First-principles data

monoclinic Rb2CoBr2F2 (C2/m, No. 12) by r²SCAN+U+rVV10 => density of states effective mass for electrons 15 m_0, conduction band effective density of states Nc at room temperature 1.5e+21 cm⁻³, CB1–CB2 separation within the CBM spin channel 0.42 eV, energy distance to the bottom of the conduction band of opposite spin 1.10 eV, effective mass (holes) 7.5 m_0, m*_DOS,h 6.7 m_0
TaI2Cl2 (Immm) by r²SCAN+rVV10 => density of states effective mass for electrons 2.6 m_0, conduction band effective density of states Nc at room temperature 1.1e+20 cm⁻³, energy of the next conduction band above the lowest one 0.31 eV, effective mass (holes) 4.7 m_0, m*_DOS,h 11 m_0, hole effective density of states (Nv) at room temperature 9.3e+20 cm⁻³
LiTl3Te2S6 (C2/m) by r2SCAN => density of states effective mass for electrons 0.20 m_0, conduction band effective density of states Nc at room temperature 2.2e+18 cm⁻³, energy of the next conduction band above the lowest one 0.73 eV, effective mass (holes) 0.38 m_0, m*_DOS,h 0.38 m_0, hole effective density of states (Nv) at room temperature 5.9e+18 cm⁻³
triclinic C5H6Cl2GaN (P-1, No. 2) by r²SCAN+rVV10 => density of states effective mass for electrons 5.5 m_0, conduction band effective density of states Nc at room temperature 3.2e+20 cm⁻³, energy of the next conduction band above the lowest one 0.09 eV, effective mass (holes) 8.4 m_0, m*_DOS,h 10 m_0, hole effective density of states (Nv) at room temperature 8e+20 cm⁻³
triclinic C6H16Br4CuN2 (P-1, No. 2) by r²SCAN+rVV10 => density of states effective mass for electrons 14 m_0, conduction band effective density of states Nc at room temperature 1.3e+21 cm⁻³, CB1–CB2 separation within the CBM spin channel 4.18 eV, effective mass (holes) 4.6 m_0, m*_DOS,h 7.5 m_0, hole effective density of states (Nv) at room temperature 5.2e+20 cm⁻³
K2NbF7 (P21/c) by r2SCAN => density of states effective mass for electrons 45 m_0, conduction band effective density of states Nc at room temperature 7.5e+21 cm⁻³, energy of the next conduction band above the lowest one 0.00 eV, m*_DOS,h 27 m_0, hole effective density of states (Nv) at room temperature 3.5e+21 cm⁻³, VB1–VB2 splitting 0.00 eV
monoclinic LiPaCl5 (C2/c, No. 15) by r²SCAN+rVV10 => density of states effective mass for electrons 25 m_0, conduction band effective density of states Nc at room temperature 3.2e+21 cm⁻³, CB1–CB2 separation within the CBM spin channel 0.13 eV, m*_DOS,h 32 m_0, hole effective density of states (Nv) at room temperature 4.6e+21 cm⁻³, VB1–VB2 splitting in the spin channel of the VBM 2.86 eV
triclinic C49H26 (P1, No. 1) by r²SCAN+rVV10 => density of states effective mass for electrons 6.3 m_0, conduction band effective density of states Nc at room temperature 3.9e+20 cm⁻³, energy of the next conduction band above the lowest one 0.09 eV, effective mass (holes) 7.3 m_0, m*_DOS,h 8.1 m_0, hole effective density of states (Nv) at room temperature 5.8e+20 cm⁻³
orthorhombic Na2LiSrBr5 (Cmc2_1, No. 36) by r²SCAN+rVV10 => density of states effective mass for electrons 0.37 m_0, conduction band effective density of states Nc at room temperature 5.6e+18 cm⁻³, energy of the next conduction band above the lowest one 0.60 eV, effective mass (holes) 2.5 m_0, m*_DOS,h 2.3 m_0, hole effective density of states (Nv) at room temperature 8.8e+19 cm⁻³
rhombohedral YAuO2 (R-3m, No. 166) by r2SCAN => density of states effective mass for electrons 1.1 m_0, conduction band effective density of states Nc at room temperature 3e+19 cm⁻³, energy of the next conduction band above the lowest one 1.76 eV, effective mass (holes) 1.0 m_0, m*_DOS,h 5.7 m_0, hole effective density of states (Nv) at room temperature 3.4e+20 cm⁻³
monoclinic Ag6Cl5F (C2/m, No. 12) by r2SCAN => density of states effective mass for electrons 0.30 m_0, conduction band effective density of states Nc at room temperature 4.2e+18 cm⁻³, energy of the next conduction band above the lowest one 3.41 eV, effective mass (holes) 1.3 m_0, m*_DOS,h 4.4 m_0, hole effective density of states (Nv) at room temperature 2.3e+20 cm⁻³
orthorhombic SmPS (Pnma, No. 62) by r2SCAN => density of states effective mass for electrons 0.33 m_0, conduction band effective density of states Nc at room temperature 4.8e+18 cm⁻³, energy of the next conduction band above the lowest one 0.35 eV, effective mass (holes) 1.9 m_0, m*_DOS,h 2.7 m_0, hole effective density of states (Nv) at room temperature 1.1e+20 cm⁻³
CsMnI2Br (I4cm) by r²SCAN+U+rVV10 => density of states effective mass for electrons 0.48 m_0, conduction band effective density of states Nc at room temperature 8.4e+18 cm⁻³, CB1–CB2 separation within the CBM spin channel 0.61 eV, effective mass (holes) 1.1 m_0, m*_DOS,h 6.2 m_0, hole effective density of states (Nv) at room temperature 3.8e+20 cm⁻³
triclinic La2MgWO6 (P-1, No. 2) by r²SCAN+U => density of states effective mass for electrons 5.3 m_0, conduction band effective density of states Nc at room temperature 3e+20 cm⁻³, CB1–CB2 separation within the CBM spin channel 0.63 eV, effective mass (holes) 9.3 m_0, m*_DOS,h 7.1 m_0, hole effective density of states (Nv) at room temperature 4.8e+20 cm⁻³
cubic ZnIr2Te4 (Fd-3m, No. 227) by r²SCAN+rVV10 => density of states effective mass for electrons 2.1 m_0, conduction band effective density of states Nc at room temperature 7.4e+19 cm⁻³, energy of the next conduction band above the lowest one 0.00 eV, effective mass (holes) 2.2 m_0, m*_DOS,h 11 m_0, hole effective density of states (Nv) at room temperature 9.5e+20 cm⁻³
orthorhombic GaNbO4 (Pnc2, No. 30) by r2SCAN => density of states effective mass for electrons 13 m_0, conduction band effective density of states Nc at room temperature 1.2e+21 cm⁻³, energy of the next conduction band above the lowest one 0.00 eV, effective mass (holes) 2.3 m_0, m*_DOS,h 6.2 m_0, hole effective density of states (Nv) at room temperature 3.9e+20 cm⁻³